Computed values

formula  space group  system  theory  remark  formation energy [eV/atom]
Ba2S3  P-1  -  RPA@r2SCAN  doubtful: it includes the strain energy of another functional's geometry  -1.93
vanadium tungsten hafnium carbide (VWHf2C4)  R-3m, rhombohedral  -  MACE-MPA-0 (machine-learned potential)  -  -0.58
V(SO4)2Cl  C2/m, monoclinic  -  r2SCAN+rVV10  -  -1.46
Al4TeSe3At4  P1  -  HSE06+D3(BJ)  -  -0.82
zirconium selenide (Zr2Se5)  P21/m, monoclinic  -  r2SCAN+rVV10  -  -1.38
Ti3Mo3CN2  P31m, trigonal  -  HSE06 hybrid DFT  doubtful: it includes the strain energy of another functional's geometry  -0.80
CaSb3O7  P21/c, monoclinic  NM calculation  r2SCAN meta-GGA  -  -1.69
Sc2PdCu2 intermetallic  I4/mmm, tetragonal  -  r2SCAN meta-GGA  -  -0.50
dysprosium orthoniobate (DyNbO4)  I41/a, tetragonal  -  HSE06 hybrid DFT  -  -3.30
MnIr2 intermetallic  Cmcm, orthorhombic  -  MS1  not the ground state; doubtful: it includes the strain energy of another functional's geometry  -0.05
sodium hydrazinidoborane (NaBN2H6)  P21/c, monoclinic  -  r2SCAN meta-GGA  -  -0.26
Mg2Al4ZrSiN8  Pm, monoclinic  -  r2SCAN meta-GGA  -  -1.50